| compound | symmetry | functional | result |
|---|---|---|---|
| La$_{3}$FeSb | Pm$\bar{3}$m | r²SCAN+rVV10 | imaginary part of the interband dielectric function at 3 eV 20; imaginary part of the interband dielectric function at 5 eV 9.0 |
| Y$_{8}$Ga$_{3}$Se$_{4}$S | R$\bar{3}$m | r²SCAN | imaginary part of the interband dielectric function at 3 eV 7.1; imaginary part of the interband dielectric function at 5 eV 6.1 |
| Mg$_{4}$Au$_{3}$As | R$\bar{3}$m | r²SCAN | imaginary part of the interband dielectric function at 3 eV 8.2; imaginary part of the interband dielectric function at 5 eV 4.3 |
| HfCo$_{4}$Ir | F$\bar{4}$3m | r²SCAN | imaginary part of the interband dielectric function at 0.5 eV 119; imaginary part of the interband dielectric function at 0.75 eV 82; imaginary part of the interband dielectric function at 1 eV 64; imaginary part of the interband dielectric function at 1.25 eV 33; imaginary part of the interband dielectric function at 1.5 eV 35; imaginary part of the interband dielectric function at 2 eV 19 |
| U$_{2}$RuC$_{2}$ | I4/mmm | r²SCAN | imaginary part of the interband dielectric function at 3 eV 18; imaginary part of the interband dielectric function at 5 eV 9.4 |
| Ti5Mn4Ga | P4/mmm | r²SCAN | imaginary part of the interband dielectric function at 0.5 eV 39; imaginary part of the interband dielectric function at 0.75 eV 35; imaginary part of the interband dielectric function at 1 eV 35; imaginary part of the interband dielectric function at 1.25 eV 26; imaginary part of the interband dielectric function at 1.5 eV 25; imaginary part of the interband dielectric function at 2 eV 25 |
| Bi3AuSe2 | P-3m1 | r²SCAN+rVV10 | imaginary part of the interband dielectric function at 3 eV 13; imaginary part of the interband dielectric function at 5 eV 3.7 |
| Sr$_{2}$MgCu$_{4}$Zn$_{3}$ | P$\bar{4}$m2 | r²SCAN | imaginary part of the interband dielectric function at 3 eV 4.4; imaginary part of the interband dielectric function at 5 eV 2.9 |
| Ac$_{3}$SiSe$_{2}$ | Immm | r²SCAN+rVV10 | imaginary part of the interband dielectric function at 0.5 eV 4.3; imaginary part of the interband dielectric function at 0.75 eV 1.3; imaginary part of the interband dielectric function at 1 eV 2.5; imaginary part of the interband dielectric function at 1.25 eV 5.0; imaginary part of the interband dielectric function at 1.5 eV 5.8; imaginary part of the interband dielectric function at 2 eV 4.8 |
| KAu4In6 | P-6m2 | r²SCAN | imaginary part of the interband dielectric function at 3 eV 8.4; imaginary part of the interband dielectric function at 5 eV 3.0 |
| Ba$_{2}$AuZn$_{3}$Sn$_{4}$ | P$\bar{4}$m2 | r²SCAN | imaginary part of the interband dielectric function at 3 eV 15; imaginary part of the interband dielectric function at 5 eV 5.8 |
| ZrIrGa$_{4}$ | Cmcm | r²SCAN | imaginary part of the interband dielectric function at 3 eV 21; imaginary part of the interband dielectric function at 5 eV 11 |
| BaPd$_{2}$AuP | P4/nmm | r²SCAN | imaginary part of the interband dielectric function at 3 eV 9.9; imaginary part of the interband dielectric function at 5 eV 4.7 |
| Cu$_{4}$ZnAl$_{3}$ | Pmma | r²SCAN | imaginary part of the interband dielectric function at 0.5 eV 57; imaginary part of the interband dielectric function at 0.75 eV 28; imaginary part of the interband dielectric function at 1 eV 16; imaginary part of the interband dielectric function at 1.25 eV 21; imaginary part of the interband dielectric function at 1.5 eV 35; imaginary part of the interband dielectric function at 2 eV 39 |
| CaPd2Ga3 | P6/mmm | r²SCAN | imaginary part of the interband dielectric function at 0.5 eV 57; imaginary part of the interband dielectric function at 0.75 eV 50; imaginary part of the interband dielectric function at 1 eV 27; imaginary part of the interband dielectric function at 1.25 eV 19; imaginary part of the interband dielectric function at 1.5 eV 12; imaginary part of the interband dielectric function at 2 eV 8.8 |
| Ca4Ir2Zn3 | C2/m | r²SCAN | imaginary part of the interband dielectric function at 3 eV 7.9; imaginary part of the interband dielectric function at 5 eV 4.3 |
| HfIr$_{2}$Zn | Fm$\bar{3}$m | r²SCAN | imaginary part of the interband dielectric function at 3 eV 15; imaginary part of the interband dielectric function at 5 eV 14 |
| MnRhZn2 | Fm-3m | r²SCAN | imaginary part of the interband dielectric function at 3 eV 11; imaginary part of the interband dielectric function at 5 eV 6.2 |
| Mg$_{5}$AgIn$_{2}$ | Imm2 | r²SCAN | imaginary part of the interband dielectric function at 0.5 eV 121; imaginary part of the interband dielectric function at 0.75 eV 91; imaginary part of the interband dielectric function at 1 eV 73; imaginary part of the interband dielectric function at 1.25 eV 53; imaginary part of the interband dielectric function at 1.5 eV 38; imaginary part of the interband dielectric function at 2 eV 17 |
| Pd$_{5}$Te | C2/m | r²SCAN | imaginary part of the interband dielectric function at 3 eV 11; imaginary part of the interband dielectric function at 5 eV 5.6 |
| Ag$_{8}$OF$_{6}$ | R$\bar{3}$ | r²SCAN | imaginary part of the interband dielectric function at 3 eV 2.5; imaginary part of the interband dielectric function at 5 eV 3.0 |
| ZrTi$_{4}$ | I4/m | r²SCAN | imaginary part of the interband dielectric function at 3 eV 16; imaginary part of the interband dielectric function at 5 eV 7.6 |
| La$_{2}$CuS$_{4}$ | P2$_{1}$/m | r²SCAN | imaginary part of the interband dielectric function at 3 eV 3.6; imaginary part of the interband dielectric function at 5 eV 7.7 |
| MgZrAu | P6$_{3}$/mmc | r²SCAN | imaginary part of the interband dielectric function at 3 eV 15; imaginary part of the interband dielectric function at 5 eV 5.6 |
| SrNiAsH | P4/nmm | r²SCAN | imaginary part of the interband dielectric function at 3 eV 3.8; imaginary part of the interband dielectric function at 5 eV 5.1 |
| Ru$_{2}$GeSi | P4/mmm | r²SCAN | imaginary part of the interband dielectric function at 3 eV 22; imaginary part of the interband dielectric function at 5 eV 6.1 |
| YRe$_{4}$B$_{4}$ | P4$_{2}$/nmc | r²SCAN | imaginary part of the interband dielectric function at 3 eV 13; imaginary part of the interband dielectric function at 5 eV 12 |
| Ba$_{5}$Al$_{5}$P | P$\bar{6}$m2 | r²SCAN | imaginary part of the interband dielectric function at 0.5 eV 19; imaginary part of the interband dielectric function at 0.75 eV 17; imaginary part of the interband dielectric function at 1 eV 20; imaginary part of the interband dielectric function at 1.25 eV 29; imaginary part of the interband dielectric function at 1.5 eV 31; imaginary part of the interband dielectric function at 2 eV 18 |
| Sr$_{2}$AuZnN | P2$_{1}$/m | r²SCAN | imaginary part of the interband dielectric function at 3 eV 5.6; imaginary part of the interband dielectric function at 5 eV 5.1 |
| Cu$_{4}$Au$_{3}$Zn$_{4}$ | Immm | r²SCAN | imaginary part of the interband dielectric function at 3 eV 8.4; imaginary part of the interband dielectric function at 5 eV 5.4 |
| TiNbS$_{4}$ | P2/m | r²SCAN+rVV10 | imaginary part of the interband dielectric function at 3 eV 2.8; imaginary part of the interband dielectric function at 5 eV 10 |
| Sc$_{2}$MgRh | Immm | r²SCAN | imaginary part of the interband dielectric function at 3 eV 14; imaginary part of the interband dielectric function at 5 eV 7.0 |